Calculated properties

With r2SCAN, we obtain for intermetallic Ba2Pd4CuGa3 [P-4m2] a product of resistivity and electron mean free path along the least favourable axis of 28.3 ×10⁻¹⁶ Ω m².